We ran PBEsol on MgAg2SnTe4 (P-42m) and found that its volume of the conventional unit cell is 261.1 Å³ and its number of formula units Z is 1.